Simulation summary

r²SCAN+rVV10 run on AcCu3 (010) [Immm] finished: surface energy γ = 1.04 J/m2
r²SCAN+U+rVV10 run on CuF2Ni [R-3m] finished: Vzz(Cu) = -2.60 ×10²¹ V/m², EFG asymmetry parameter η at the Cu site = 0.00, size of the Cu NMR quadrupolar coupling CQ = 13.8 MHz, highest pure quadrupole resonance frequency of copper = 6.91 MHz, Vzz(Ni) = 0.29 ×10²¹ V/m², EFG asymmetry parameter η at the Ni site = 0.00
r2SCAN run on F13Rb5Zr2 [C2/m] finished: CBM effective mass = 5.20 mₑ
r2SCAN run on AcBe2CsF8 [R-3] finished: Vzz(Cs) = 7.92 ×10²¹ V/m², EFG asymmetry parameter η at the Cs site = 0.00, size of the Cs NMR quadrupolar coupling CQ = 0.657 MHz, highest pure quadrupole resonance frequency of cesium = 0.141 MHz, Vzz(Be) = -0.41 ×10²¹ V/m², EFG asymmetry parameter η at the Be site = 0.00
r2SCAN run on Ga4MnS8Zn [C2] finished: max. phonon frequency = 385 1/cm, highest long-wavelength LO phonon frequency ωLO = 385 1/cm, mean phonon frequency = 226 1/cm, Debye temp. (from avg. phonon frequency) = 433 K, widest gap in the phonon density of states = 35 1/cm, zero-point energy (ZPE) = 41.9 meV/atom
r2SCAN run on CuGePt2 [Cmcm] finished: absorptive part of the interband relative permittivity at 0.5 eV = 38, absorptive part of the interband relative permittivity at 0.75 eV = 35, absorptive part of the interband relative permittivity at 1 eV = 36, absorptive part of the interband relative permittivity at 1.25 eV = 24, absorptive part of the interband relative permittivity at 1.5 eV = 19, absorptive part of the interband relative permittivity at 2 eV = 16
r²SCAN+U run on CuTa2O6 [Immm] finished: formation enthalpy = -2.65 eV/atom
MACE-MPA-0 (machine-learned potential) run on Cr2CoGe [P4/mmm] finished: softest optical mode frequency at q = 0 (negative if unstable) = 72.46 1/cm
r2SCAN run on PSeSn2 [R-3m] finished: density of states at the Fermi level with spin-orbit coupling = 0.46 per eV per atom
PBEsol run on BaCaCdS3 [Cmcm] finished: mh* (harmonic average over directions) = 0.551 mₑ, maximum zone-centre phonon frequency ω_max of the modelled cell = 303.9 1/cm
r²SCAN+rVV10 run on Ag(111) on W-ended WC(0001) (tungsten carbide structure) finished: reversible work per unit area to separate the interface into two free surfaces = 2.89 J/m2, work of adhesion (capped at twice the metal surface energy) = 2.48 J/m2, equilibrium contact angle = 0 °, metal–substrate distance = 2.50 angstrom
r2SCAN run on Bi5GePt3, (10-10)-oriented film, thickness t ≈ 11 Å (ordered-cell indices), Sn substitution at the outermost Bi sites finished: theoretical Eg = 0.00 eV